Simulation summary

Ba2InMoO6 (R-3m) | HSE06 | sizes of the largest moments within atomic spheres (Mo) 0.54 μB
TlKF2 (R-3m) | PBEsol+D3(BJ) | bulk modulus 41 GPa
rhombohedral magnesium carbonate (10-14) on rhombohedral iron borate (10-14) | r2SCAN+rVV10 with HSE06 band edges | valence offset (film less substrate) -0.692 eV | conduction offset (film less substrate) 2.73 eV
Ba3SrC8 (C2), +1.8% [100]/[010] shear strain | PET-OMAD-S+D3(BJ) (machine-learned potential) | lowest optical phonon at the zone centre (negative if imaginary) 50.22 cm⁻¹
CuAl (I4_1/amd) | r2SCAN | bulk modulus 127 GPa
Sc2Mn3Fe (Cmcm) | r2SCAN | resistivity times mean free path along worst axis 42.9 ×10⁻¹⁶ Ω m² | spin polarisation of current 38 %
CeNi2 (Fd-3m) | r2SCAN | mean Bader basin volume (Ce) 18.1 Å³ | mean Bader basin volume (Ni) 13.5 Å³
Mg2MoO4 (P4_122) | r2SCAN+U shifted to the HSE06 gap | refractive index at long wavelengths 2.03 | electronic permittivity 4.10 | refractive index at 589 nm 2.15 | birefringence at long wavelengths 0.119 | birefringence at 589 nm 0.176 | onset of direct absorption at 1 per μm 2.10 eV
keatite (SiO2) (P43212) | r2SCAN (remark: has imaginary modes) | most imaginary phonon frequency -41 cm-1 | highest phonon frequency 1285 cm-1 | highest longitudinal phonon frequency at gamma 1285 cm-1
La4ZnAl2 (R-3m), (10-11) face, 4.5-Å-thick slab | mBEEF | work function 2.49 eV
NiBe2 (P6_3/mmc) | r2SCAN | magnetic moment 0.00 μB/atom
amorphous Co0.6Fe0.3B0.1 alloy | r2SCAN (remark: a learned potential made the glass) | harmonic heat capacity (100 K) 0.232 J/(g K) | harmonic heat capacity (150 K) 0.321 J/(g K) | harmonic heat capacity (200 K) 0.370 J/(g K) | harmonic heat capacity (250 K) 0.399 J/(g K) | harmonic heat capacity (300 K) 0.418 J/(g K) | harmonic heat capacity (400 K) 0.438 J/(g K)